DFT results

When NaKS (space group Pnma) is calculated with r²SCAN, the electronic contribution to the dielectric constant is 3.32, the lowest optic-mode frequency ω_opt,min is 84 cm^-1, the highest zone-centre phonon wavenumber with the longitudinal-optical (LO) correction is 277 cm^-1 and the Na vibrational wavenumber (in phase with its own images) is 175 cm^-1.

We ran r²SCAN on ordered Na0.5Li0.5NbO3 (space group R3) and found that its electronic contribution to the dielectric constant is 4.77, its lowest optic-mode frequency ω_opt,min is 138 cm^-1, its highest zone-centre phonon wavenumber with the longitudinal-optical (LO) correction is 907 cm^-1 and its width of the range with a negative dielectric constant within the 770–1250 cm⁻¹ window is 79 cm^-1.

We ran r²SCAN on BePbGeO4 (space group R3) and found that its electronic contribution to the dielectric constant is 3.68, its lowest optical phonon frequency at Γ is 26 cm^-1, its highest zone-centre phonon wavenumber with the longitudinal-optical (LO) correction is 931 cm^-1 and its average frequency of the IR-active modes is 27 cm^-1.

We ran r²SCAN on MgLi2Se2 (space group P-3m1) and found that its electronic contribution to the dielectric constant is 4.82.

We ran r²SCAN on In5TlS8 (space group C2/m) and found that its electronic contribution to the dielectric constant is 7.09.

When KAs4O6Br (space group P6/mmm) is calculated with r²SCAN, the electronic contribution to the dielectric constant is 3.75.

We ran HSE06 on BiTlCs2F6 (space group Fm-3m) and found that its electronic contribution to the dielectric constant is 2.57, its lowest optical phonon frequency at Γ is -72 cm^-1 and its highest zone-centre phonon wavenumber with the longitudinal-optical (LO) correction is 451 cm^-1.

When CdTe (space group P6422) is calculated with r²SCAN, the electronic contribution to the dielectric constant is 9.92. Experimentally, CdTe (phase not stated) has an electronic permittivity of 7.2 (single crystal, 80 K, polished on pitch, infrared reflectivity).

When CdNaP (space group P6_3/mmc) is calculated with r²SCAN, the electronic contribution to the dielectric constant is 9.85, the lowest optic-mode frequency ω_opt,min is -40 cm^-1 and the highest zone-centre phonon wavenumber with the longitudinal-optical (LO) correction is 330 cm^-1.

We ran r²SCAN on TlSbF6 (space group R-3) and found that its electronic contribution to the dielectric constant is 2.42, its lowest optical phonon frequency at Γ is 43 cm^-1 and its highest zone-centre phonon wavenumber with the longitudinal-optical (LO) correction is 671 cm^-1.

When InTiNbN4 (space group Ima2) is calculated with r²SCAN, the electronic contribution to the dielectric constant is 9.58, the lowest optical phonon frequency at Γ is 48 cm^-1, the highest zone-centre phonon wavenumber with the longitudinal-optical (LO) correction is 858 cm^-1 and the average frequency of the IR-active modes is 282 cm^-1.

We ran r²SCAN on HfCs2Cl4F2 (space group C2/m) and found that its electronic contribution to the dielectric constant is 2.54.